Simulation summary

Ce2AuS4 (C2/m)
functional: r2SCAN+rVV10
magnetization M: 0.00 μ_B/atom

tetragonal BaLaPd4GeSi3 (P4/mbm, #127)
functional: r²SCAN
magnetization M: 0.00 μ_B/atom

InGa2AlAs4 (Pmm2), +2.4% biaxial strain in the (100) plane, other dimensions held
functional: HSE
frequency of the lowest Γ-point optical mode (negative values denote imaginary frequencies): 59.53 1/cm

rhombohedral Cd2GaBiO6 (R3, #146), lattice parameters set to Cd2AlBiO6 values
functional: GGA-PBEsol
frequency of the lowest Γ-point optical mode (negative values denote imaginary frequencies): 94.84 1/cm